Simulation summary

r²SCAN predicts that NiPd₁₄Cu (Amm2) has an energy above the convex hull of 26 meV/atom, an atomization energy per atom of 4.12 eV per atom, an electronic density of states at the Fermi level N(E_F) of 1.01 per eV per atom, a γ_band of 38.1 mJ/(mol K²) and a crystallographic density D_x of 11.46 g cm⁻³. r2SCAN+rVV10 gives Rb₂MoO₂S₂ (C2/c) a heat capacity at constant volume (50 K) of 62.3 J/(mol K), a heat capacity at constant volume (100 K) of 102.2 J/(mol K), a heat capacity at constant volume (200 K) of 135.1 J/(mol K), a heat capacity at constant volume (298 K) of 149.8 J/(mol K), a heat capacity at constant volume (600 K) of 165.9 J/(mol K) and a heat capacity at constant volume (1000 K) of 171.5 J/(mol K).